Calculations on K5H4F in Immm with hybrid DFT (HSE06) yield a lattice parameter a of 3.954 angstrom, a lattice parameter b of 5.592 angstrom, a unit cell dimension c of 19.82 angstrom, a mass density of 1.655 g/cm^3, an average nearest-neighbor distance of 2.768 angstrom and a shortest interatomic distance d$_{min}$ of 2.724 angstrom.
Calculations on Au$_{2}$Ge$_{2}$ScY in #156 with DFT-PBEsol yield a volume of 19.2 Å3/atom.
Calculations on Cr$_{5}$TiTl$_{2}$ in #115 with rev-vdW-DF2 yield an electronic density of states near the Fermi level (within about 0.2 eV) of 0.825 states/eV per atom.
With DFT (r2SCAN), we obtain for a NOTi$_{3}$(10-17) slab in #148 a γ$_{surf}$ of 2.18 J m⁻².
Calculations on Ca$_{2}$HgS$_{6}$U in #146 with r²SCAN with spin–orbit coupling yield a VB spin splitting of 4 meV and a CB spin splitting of 66 meV.
With DFT (r2SCAN), we obtain for La5Pb3Se in P63/mcm a magnetization M of 0.11 μB/atom.
Calculations on GaN$_{3}$Sc$_{2}$ in #59 (in the Sc$_{2}$AlN$_{3}$ lattice) with DFT (r2SCAN) yield a calculated band gap of 1.09 eV.
Calculations on rutile O$_{2}$Ti in #136 with HSE06+D3 yield a static dielectric constant κ of 182.0. In the lab, it shows a static permittivity of 90 (rutile, microwave substrate).
Calculations on SrBi4S7 in Cm with r²SCAN+rVV10 (remark: has imaginary modes) yield a wavenumber of the most imaginary phonon mode of -14 cm^-1, an ω$_{max}$ of 297 cm^-1 and a highest zone-center longitudinal optical phonon frequency of 297 cm^-1.
Calculations on AlIrSr$_{2}$ in #160 with optB86b-vdW yield a mass density of 5.11 g/cm^3, an E$_{hull}$ (compound itself excluded from the hull) of 20 meV/atom and a total DOS at the Fermi energy of 0.65 per eV per atom.
With HSE06 with spin–orbit coupling, we obtain for hole carriers in AlBaGaSe$_{4}$ in #125 a Seebeck coefficient at 900 K and a carrier concentration of 1e+18 cm⁻³ of 703 μV/K, a Seebeck coefficient at 900 K and a carrier concentration of 1e+19 cm⁻³ of 505 μV/K, a Seebeck coefficient at 900 K and a carrier concentration of 1e+20 cm⁻³ of 309 μV/K and a Seebeck coefficient at 900 K and a carrier concentration of 1e+21 cm⁻³ of 124 μV/K.
With PET-MAD-S 1.6+D3(BJ) (machine-learned potential), we obtain for As$_{6}$GeSn$_{5}$ in #8 a volume of 27.3 Å3/atom.
Calculations on Ta4AlC3 in P63/mmc with B3LYP (remark: without LO-TO splitting) yield a top zone-centre optical mode of 697 cm^-1. Experiment gives Ta4AlC3 (P63/mmc) a highest zone-centre phonon of 685 cm⁻¹ (α, highest Raman-active mode, E1g, Raman spectroscopy).
Calculations on a BaMg$_{2}$O$_{3}$(100) slab in #71 (8.9 Å thick film) with r²SCAN+D3(BJ) yield a calculated direct band gap of 2.938 eV.
Calculations on a Dy$_{3}$GaS$_{6}$(110) slab in #36 (S termination above Dy, S and S) with DFT (r2SCAN) (remark: 4f levels left out) yield an E − E$_{VBM}$ of occupied surface states of 0.86 eV and an average surface stress (f$_{xx}$ + f$_{yy}$)/2 (positive in tension) of 0.4 N/m.
With DFT-PBEsol, we obtain for CoCu$_{2}$NPd in #123 ((001) biaxial strain, ε = -1.5%) a magnetization M of 0.29 μB/atom.
With r²SCAN+rVV10, we obtain for an Au(111) [Fm-3m]/HfO$_{2}$(011) [Pbca] junction (remark: this method failed a lab check: work of separation) a work of separation per unit area of 0.93 J m⁻².
With r²SCAN+rVV10, we obtain for a-Al-Zr-O-N (cation ratio Al:Zr = 74:26, N/(N+O) = 0.41) (remark: a learned potential made the glass) a ρ of 3.898 g/cm^3, an E of 170.180 GPa, a ⟨CN_cation⟩ of 4.710, a mean nearest-neighbour bond distance of 1.942 angstrom and a formation energy of -2.483 eV/atom.
Calculations on AlCuHg$_{2}$S$_{4}$ in #82 (temperature: 300, mass of: Hg, mass: 65.4) with Boltzmann equation in r²SCAN, with Hg's mass set to 65.4 yield a wave-like tunneling fraction of the lattice thermal conductivity at room temperature from the Boltzmann transport equation in r2SCAN with the mass of one element altered of 10.27 %, a r2SCAN BTE 4ph share of heat-carrying phonon scattering at room temperature with mass substitution on one element of 31.4 %, a mean free path above which phonons carry half of the heat at room temperature (Boltzmann transport equation, r²SCAN, altered mass for one element) of 71.0 nm, an a-axis lattice thermal conductivity κ$_{lat}$ at room temperature with mass substitution on one element (r2SCAN, phonon BTE) of 1.59 W/(m·K), a phonon thermal conductivity along the b axis at room temperature from r²SCAN Boltzmann transport calculations with the mass of one atomic species modified of 1.59 W/(m·K) and a c-axis lattice thermal conductivity at room temperature from the Boltzmann transport equation in r2SCAN with the atomic mass of one element altered of 1.74 W/(m·K).
With DFT (r2SCAN), we obtain for AlGe in #2 a calculated band gap of 0.00 eV.
Calculations on Hf8Zn2C3N3 in P-3m1 with DFT (r2SCAN) yield an occupation n_5d per Hf atom of 2.8, an occupied Hf 5d band center relative to the Fermi level of -3.41 eV, an occupation n_3d per Zn atom of 9.9, an occupied Zn 3d band center relative to the Fermi level of -6.88 eV, an occupation n_2p per C atom of 3.4 and an occupied C 2p band center relative to the Fermi level of -3.37 eV.
With r²SCAN+rVV10, we obtain for MnS$_{4}$Te in #10 an EFG V$_{zz}$ (Mn) of -1.49 ×10²¹ V/m², an asymmetry parameter of the electric field gradient at Mn of 0.80, an absolute value of the nuclear quadrupole coupling constant of manganese of 11.9 MHz, a maximum manganese nuclear quadrupole resonance (NQR) frequency of 3.24 MHz, an EFG V$_{zz}$ (Te) of 5.40 ×10²¹ V/m² and an asymmetry parameter of the electric field gradient at Te of 0.16.
Calculations on CrMnNbV in #216 with DFT (r2SCAN) yield an ε$_{2}$ at 0.5 eV excluding the intraband (Drude) term of 74, an ε$_{2}$ at 0.75 eV excluding the intraband (Drude) term of 29, an ε$_{2}$ at 1 eV excluding the intraband (Drude) term of 26, an ε$_{2}$ at 1.25 eV excluding the intraband (Drude) term of 29, an ε$_{2}$ at 1.5 eV excluding the intraband (Drude) term of 29 and an ε$_{2}$ at 2 eV excluding the intraband (Drude) term of 29.
With hybrid DFT (HSE06), we obtain for BiS$_{6}$Sc$_{3}$ in #11 an ε$_{∞}$ of 8.43, a RI of 2.90, a birefringence of 0.157, a R (below E$_{g}$) of 0.238 and an electronic polarisability of 35.7 Å³ per formula unit.
Calculations on BaIrZr in #129 with DFT (r2SCAN) yield a heat of formation of -0.56 eV/atom.
With r²SCAN with spin–orbit coupling, we obtain for In$_{4}$IrSr in #51 (remark: The undoped crystal's own electrons and holes change the coefficient by 10 μV/K or more up to 10²¹ per cm³ at 300 K, up to 10²¹ at 600 K and up to 10²¹ at 900 K, and the second set's often at heavier doping and lower temperature too. Those values hang on the overlap, and on giving electrons and holes the same relaxation time. HSE06 gives these bands no gap) an undoped thermopower at room temperature with ∇T along a of 6 μV/K, an undoped thermopower at 600 K with ∇T along a of 17 μV/K, an undoped thermopower at 900 K with ∇T along a of 23 μV/K, an intrinsic S$_{bb}$(300 K) of -1 μV/K, an intrinsic S$_{bb}$(600 K) of 0 μV/K and an intrinsic S$_{bb}$(900 K) of 1 μV/K.
Calculations on CdO$_{3}$Zn$_{2}$ in #9 with DFT (r2SCAN) yield an E above hull of 47 meV/atom, a cohesive energy of the solid of 3.55 eV/atom and a mass density of 6.15 g/cm^3.
Calculations on C$_{2}$CaO$_{6}$Rb$_{2}$ in #166 with r²SCAN+rVV10 yield a mass density of 3.51 g/cm^3, an E$_{hull}$ (compound itself excluded from the hull) of -23 meV/atom and a cohesive energy of the solid of 5.51 eV/atom.
With DFT (r2SCAN), we obtain for GeMnOTe in #11 a mean local plus induced spin moment per Mn atom of 4.72 μB.
Calculations on Fe$_{4}$Sc$_{3}$Si$_{4}$ in #71 with DFT (r2SCAN) yield a PDOS(E$_{F}$) of scandium 3d orbitals per eV per atom of Sc of 0.69, a PDOS(E$_{F}$) of iron 3d orbitals per eV per atom of Fe of 0.87 and a PDOS(E$_{F}$) of silicon 3p orbitals per eV per atom of Si of 0.16.
With r²SCAN+rVV10 shifted to the HSE06 gap, we obtain for AtBrMg in #12 a static refractive index n(0) of 2.06, an ε$_{∞}$ of 4.24, an index of refraction at 589 nm of 2.13, a double refraction at long wavelengths of 0.048, a birefringence value (Δn) at λ = 589 nm of 0.061 and an Abbe number of 21.
Calculations on Ba2TiSe5 in P21/c with r²SCAN+rVV10 yield a B/G of 1.85, a longitudinal speed of sound of 3.59 km s⁻¹, a transverse speed of sound of 2.01 km s⁻¹, an average sound speed v$_{avg}$ of 2.24 km s⁻¹, a T$_{Debye}$ of 218 K and a minimum phonon thermal conductivity of 0.45 W/(m·K).